| compound | space group | method | result | experiment |
|---|---|---|---|---|
| CoCaSi | P4/nmm, #129 | r²SCAN+rVV10 | largest atomic moment 0.86 μB; magnetisation 0.00 T; size of the spin polarisation at Fermi level 0.0 %; lead of parallel spins over the best other order -25.9 meV per magnetic atom | - |
| Na<sub>2</sub>GeSe<sub>3</sub> | C2/m, #12 | DFT (r2SCAN) | density 3.45 g/cm³; energy above competing phases 34 meV/atom; cohesive energy 3.14 eV/atom | Na2GeSe3 (monoclinic, second modification): density 3.76 g/cm³ (experimental density) |
| NaCl-type TbAs | - | PBEsol, Reuss's bound at 300 K | Reuss bulk modulus at 300 K by PBEsol 80.7 GPa | - |
| Fr2Ba2SbAs | Pmma | DFT (r2SCAN) | density 5.03 g/cm³; energy above competing phases 24 meV/atom | - |
| La2MgGeO6 | Fm-3m | hybrid DFT (HSE06) | calculated band gap 4.72 eV | - |
| GaMg<sub>2</sub> | Pnma, #62 | r²SCAN, for the best-conducting or the mean polarisation | energy of the lowest plasmon for the best-conducting or the mean polarisation 12.74 eV | - |
| ordered Rb<sub>0.5</sub>Li<sub>0.5</sub>LuO<sub>2</sub> | Amm2, #38 | r²SCANh | calculated band gap 4.84 eV | - |
| Nb<sub>3</sub>B<sub>2</sub> | P4/mbm, #127 | DFT (r2SCAN) | volume 12.7 Å³ per atom | - |
| ordered TlI<sub>0.5</sub>Br<sub>0.5</sub> | Pmma, #51 | rev-vdW-DF2 | magnetic moment 0.00 μB per atom | - |
| NaPS<sub>3</sub> | R3c, #161 | r²SCAN+rVV10 | magnetic moment 0.00 μB per atom | - |
| B1 PbTe | - | GW (G₀W₀@PBE) | calculated band gap 0.94 eV | band gap 0.29 eV (cubic, 300 K) |
| NaCd2SbTe | P3m1 | DFT (r2SCAN) | formation energy -0.51 eV per atom | - |